Simulation summary

We ran DFT-r2SCAN on LuCoGe3 (space group Cmmm) and found that its total magnetic moment is 0.00 μB per formula unit.